Calculated properties

Compound	Space group	Method	Interband ε2 (0.5 eV)	Interband ε2 (0.75 eV)	Interband ε2 (1 eV)	Interband ε2 (1.25 eV)	Interband ε2 (1.5 eV)	Interband ε2 (2 eV)
tetragonal MnW$_4$Nb$_5$	P4/mmm, #123	r²SCAN	103	55	40	38	29	21